Simulation summary

| compound | space group | functional | result |
|---|---|---|---|
| Fr2SnCl4 | I4/mmm | BLYP+SOC | unit cell volume 607.3 Å³; number of formula units Z 2 |
| ZnNaP | P6̄m2 | optB88-vdW | unit cell volume (3 atoms) 62.47 Å³ |
| Nb₄Ba₃O₁₃ | C2/c | r²SCAN | unit cell volume (Z = 4) 1567 Å³ |
| ordered ZnGe₀.₅Si₀.₅As₂ | I4̄ | PBE0 | unit cell volume (16 atoms) 353.5 Å³ |
| Rh3Pb2Se2 | R-3m | r²SCAN | unit cell volume (hexagonal axes, 21 atoms) 422.4 Å³; volume per atom 20.12 Å³ |
| In₄MgY₃Te₈ | R3̄m | r2SCAN+rVV10 | unit cell volume (hexagonal axes, Z = 3) 1529 Å³ |
| Cr₂NbS₆ | C2/m | r2SCAN+rVV10 | unit cell volume 330.7 Å³; number of atoms in the cell 18 |
| Pt₄Mg₈YCaSr₂ | Cm | GGA-PBEsol | unit cell volume 730.0 Å³; number of atoms in the cell 32 |
| CaCs₂ICl₃ | Immm | GGA-PBEsol | unit cell volume (Z = 2) 555.5 Å³ |
| TlAgHfSeS2 | P21/m | r²SCAN | unit cell volume (Z = 2) 289.3 Å³ |
| ZnMgSe₂ | P4̄m2 | MACE-MPA-0+D3(BJ) (machine-learned potential) | unit cell volume 195.3 Å³; number of formula units Z 2; volume per atom 24.42 Å³ |
| MoCoCu2 | P4/mmm | GGA-PBEsol | unit cell volume (4 atoms) 48.73 Å³; volume per atom 12.18 Å³ |
| Pt₂NiMo₃ | Pmmn | r²SCAN | unit cell volume (24 atoms) 346.6 Å³ |
| Ga₂In₂P₃As | R3m | GGA-PBEsol | unit cell volume (hexagonal axes) 560.6 Å³; number of formula units Z 3 |
| Bi₂ZnZr₆ | P6̄2m | mBEEF | unit cell volume 201.3 Å³; number of formula units Z 1; volume per atom 22.37 Å³ |
| Mn₅MgTe₆ | P3m1 | r²SCAN | unit cell volume 391.9 Å³; number of formula units Z 1 |
| Fe₄MnVSi₂ | R3̄m | r²SCAN | unit cell volume (hexagonal axes, 24 atoms) 259.4 Å³ |
| Ca2CuO3 | Immm | r²SCAN | unit cell volume 148.8 Å³; number of atoms in the cell 12 |
| SnKAs | P6₃mc | GGA-PBEsol | unit cell volume (6 atoms) 185.7 Å³ |
| Al₂CuAgS₂Te₂ | C2 | PET-OMAD-S+D3(BJ) (machine-learned potential) | unit cell volume 363.0 Å³; number of formula units Z 2; volume per atom 22.69 Å³ |
| Na₄P₂S₆ | C2/m | r²SCAN | unit cell volume (24 atoms) 544.1 Å³ |
| ErOF | R-3m | PET-OMat-S+D3(BJ) (machine-learned potential) | unit cell volume (hexagonal axes, Z = 6) 229.2 Å³ |
| CrTiZr₂Hf₄N₄ | Imm2 | HISS | unit cell volume (Z = 2) 351.9 Å³ |
| Ba₄AsBr₃ | Cmmm | r2SCAN+rVV10 | unit cell volume (Z = 2) 577.4 Å³; volume per atom 36.09 Å³ |